First-principles data

Sc2IrNi2Pt (C2/c, No. 15) was studied in r2SCAN, where its volume per atom equals 15.1 Å^3/atom.